Zn5Pd3Sr2 (Ibam) | r²SCAN | ΔE_hull: 39 meV atom⁻¹ | cohesive energy per atom: 2.82 eV atom⁻¹ | total density of states (TDOS) at EF: 0.42 per eV per atom | unrenormalised electronic heat capacity coefficient: 9.9 mJ/(mol K²) | theoretical density: 6.86 g cm⁻³
Ir2MgY3 (P4/mmm) | r²SCAN | ΔE_hull: 97 meV atom⁻¹ | cohesive energy per atom: 5.36 eV atom⁻¹ | total density of states (TDOS) at EF: 0.48 per eV per atom | unrenormalised electronic heat capacity coefficient: 6.78 mJ/(mol K²) | theoretical density: 8.30 g cm⁻³ | formation energy E_f calculated with spin–orbit coupling (SOC): -0.627 eV atom⁻¹
hexagonal Na3P (P6_3/mmc) | PBEsol | lowest zone-center optical phonon frequency (negative if imaginary): 86.21 cm-1 | average linear thermal expansion coefficient at 300 K: 30.91 ppm/K | linear thermal expansion coefficient perpendicular to the c axis at 300 K: 36.31 ppm/K | c-axis coefficient of thermal expansion (CTE) at 300 K: 20.11 ppm/K | overall Grueneisen parameter (T = 300 K): 1.410 | heat capacity Cp at 300 K: 98.60 J/(mol K)
TiHf3Sb2As2 (P3m1) | r²SCAN | ΔE_hull: 1 meV atom⁻¹ | cohesive energy per atom: 5.23 eV atom⁻¹ | total density of states (TDOS) at EF: 0.29 per eV per atom | unrenormalised electronic heat capacity coefficient: 5.52 mJ/(mol K²) | theoretical density: 9.64 g cm⁻³ | formation energy E_f calculated with spin–orbit coupling (SOC): -0.903 eV atom⁻¹
NpGaO (Pmmn) | r²SCAN | ΔE_hull: 255 meV atom⁻¹ | cohesive energy per atom: 5.22 eV atom⁻¹ | total density of states (TDOS) at EF: 0.39 per eV per atom | unrenormalised electronic heat capacity coefficient: 2.79 mJ/(mol K²) | theoretical density: 10.1 g cm⁻³ | formation energy E_f calculated with spin–orbit coupling (SOC): -1.810 eV atom⁻¹
Al15PdY16O48 (P-1) | harmonic phonons (r2SCAN, with PBEsol+U's Born charges) | upper bound over lower bound of the lowest forbidden phonon frequency range (DFT-r2SCAN, 1 if there is none): 1 | DFT-r2SCAN zero point energy: 74.0 meV atom⁻¹ | harmonic vibrational entropy at 298 K from r2SCAN: 1256 J/(mol K) | constant-volume heat capacity at 298 K (r2SCAN, harmonic approximation): 1456 J/(mol K)
SnNb4Ti (Cmmm) | r²SCAN | ΔE_hull: 49 meV atom⁻¹ | cohesive energy per atom: 5.76 eV atom⁻¹ | total density of states (TDOS) at EF: 0.68 per eV per atom | unrenormalised electronic heat capacity coefficient: 9.54 mJ/(mol K²) | theoretical density: 8.11 g cm⁻³ | formation energy E_f calculated with spin–orbit coupling (SOC): -0.149 eV atom⁻¹
CuRhYGe2 (I-4m2) | r²SCAN | ΔE_hull: 63 meV atom⁻¹ | cohesive energy per atom: 4.93 eV atom⁻¹ | total density of states (TDOS) at EF: 0.66 per eV per atom | unrenormalised electronic heat capacity coefficient: 7.75 mJ/(mol K²) | theoretical density: 7.75 g cm⁻³
WC-type MoN | r²SCAN | vibrational contribution to the entropy at 50 K: 1.2 J/(mol K) | vibrational contribution to the entropy at 100 K: 7.6 J/(mol K) | vibrational contribution to the entropy at 200 K: 24.0 J/(mol K) | vibrational contribution to the entropy at 298 K: 38.6 J/(mol K) | vibrational contribution to the entropy at 600 K: 69.6 J/(mol K) | vibrational contribution to the entropy at 1000 K: 94.0 J/(mol K)
AgCuCoLa2 (P2_1/m) | r²SCAN | ΔE_hull: 52 meV atom⁻¹ | cohesive energy per atom: 4.00 eV atom⁻¹ | total density of states (TDOS) at EF: 0.70 per eV per atom | unrenormalised electronic heat capacity coefficient: 8.20 mJ/(mol K²) | theoretical density: 7.13 g cm⁻³
V2Ru (I4/mmm) | PET-OMAD-S (machine-learned potential) | lowest zone-center optical phonon frequency (negative if imaginary): 194.0 cm-1 | average linear thermal expansion coefficient at 300 K: 6.679 ppm/K | linear thermal expansion coefficient perpendicular to the c axis at 300 K: 8.023 ppm/K | c-axis coefficient of thermal expansion (CTE) at 300 K: 3.993 ppm/K | overall Grueneisen parameter (T = 300 K): 1.601 | heat capacity Cp at 300 K: 68.40 J/(mol K)
LaRh2Zn2B (P4/mmm) | r²SCAN | ΔE_hull: 50 meV atom⁻¹ | cohesive energy per atom: 4.62 eV atom⁻¹ | total density of states (TDOS) at EF: 0.25 per eV per atom | unrenormalised electronic heat capacity coefficient: 3.48 mJ/(mol K²) | theoretical density: 8.21 g cm⁻³
ZnBeS2 (Pmn21) | r²SCAN | vibrational contribution to the entropy at 50 K: 6.0 J/(mol K) | vibrational contribution to the entropy at 100 K: 22.0 J/(mol K) | vibrational contribution to the entropy at 200 K: 58.0 J/(mol K) | vibrational contribution to the entropy at 298 K: 88.0 J/(mol K) | vibrational contribution to the entropy at 600 K: 150.4 J/(mol K) | vibrational contribution to the entropy at 1000 K: 199.6 J/(mol K)
B2 BaTe | r2SCAN+rVV10 | constant-volume heat capacity (Cv, 50 K): 34.4 J/(mol K) | constant-volume heat capacity (Cv, 100 K): 45.2 J/(mol K) | constant-volume heat capacity (Cv, 200 K): 48.6 J/(mol K) | constant-volume heat capacity (Cv, 298 K): 49.4 J/(mol K) | constant-volume heat capacity (Cv, 600 K): 49.8 J/(mol K) | constant-volume heat capacity (Cv, 1000 K): 49.8 J/(mol K)
L21 AlCrCo2 | r²SCAN | ΔE_hull: 73 meV atom⁻¹ | cohesive energy per atom: 4.33 eV atom⁻¹ | total density of states (TDOS) at EF: 0.53 per eV per atom | unrenormalised electronic heat capacity coefficient: 5.04 mJ/(mol K²) | theoretical density: 7.19 g cm⁻³
La2AgZn (Fm-3m) | r²SCAN | ΔE_hull: 19 meV atom⁻¹ | cohesive energy per atom: 3.33 eV atom⁻¹ | total density of states (TDOS) at EF: 1.06 per eV per atom | unrenormalised electronic heat capacity coefficient: 9.96 mJ/(mol K²) | theoretical density: 6.86 g cm⁻³
ZnNbZr6 (Fmmm) | r²SCAN | ΔE_hull: 124 meV atom⁻¹ | cohesive energy per atom: 5.21 eV atom⁻¹ | total density of states (TDOS) at EF: 1.07 per eV per atom | unrenormalised electronic heat capacity coefficient: 20.08 mJ/(mol K²) | theoretical density: 6.88 g cm⁻³
In2PdPr (I4mm) | r²SCAN | ΔE_hull: 7 meV atom⁻¹ | total density of states (TDOS) at EF: 0.44 per eV per atom | unrenormalised electronic heat capacity coefficient: 4.16 mJ/(mol K²) | theoretical density: 8.54 g cm⁻³
Pd2PtHf (P4/mmm) | PET-OMAD-S (machine-learned potential) | lowest zone-center optical phonon frequency (negative if imaginary): 109.0 cm-1 | average linear thermal expansion coefficient at 300 K: 9.664 ppm/K | overall Grueneisen parameter (T = 300 K): 2.219 | heat capacity Cp at 300 K: 98.12 J/(mol K) | 298.15 K entropy: 149.96 J/(mol K)
AlPdZr4 (I422) | r²SCAN | ΔE_hull: 37 meV atom⁻¹ | cohesive energy per atom: 5.49 eV atom⁻¹ | total density of states (TDOS) at EF: 1.05 per eV per atom | unrenormalised electronic heat capacity coefficient: 14.82 mJ/(mol K²) | theoretical density: 6.73 g cm⁻³
ZrSeS2 (P2_1/m) | r2SCAN+rVV10 | vibrational contribution to the entropy at 50 K: 9.6 J/(mol K) | vibrational contribution to the entropy at 100 K: 34.8 J/(mol K) | vibrational contribution to the entropy at 200 K: 82.4 J/(mol K) | vibrational contribution to the entropy at 298 K: 116.8 J/(mol K) | vibrational contribution to the entropy at 600 K: 182.8 J/(mol K) | vibrational contribution to the entropy at 1000 K: 232.8 J/(mol K)
InAgGeTe4 (I-4) | r2SCAN+rVV10 | constant-volume heat capacity (Cv, 50 K): 88.9 J/(mol K) | constant-volume heat capacity (Cv, 100 K): 137.2 J/(mol K) | constant-volume heat capacity (Cv, 200 K): 163.1 J/(mol K) | constant-volume heat capacity (Cv, 298 K): 169.4 J/(mol K) | constant-volume heat capacity (Cv, 600 K): 172.9 J/(mol K) | constant-volume heat capacity (Cv, 1000 K): 174.3 J/(mol K)
PdHfSi (P-62m) | r²SCAN | ΔE_hull: 50 meV atom⁻¹ | cohesive energy per atom: 5.97 eV atom⁻¹ | total density of states (TDOS) at EF: 0.36 per eV per atom | unrenormalised electronic heat capacity coefficient: 2.55 mJ/(mol K²) | theoretical density: 10.76 g cm⁻³ | formation energy E_f calculated with spin–orbit coupling (SOC): -0.928 eV atom⁻¹
Ni2In with Au on 5 of 16 Ni sites | r²SCAN | ΔV/V on formation from the elements: -13.2 % | enthalpy of formation: -0.0886 eV/atom | signed distance to the convex hull of competing phases (negative if stable): 0.073 eV/atom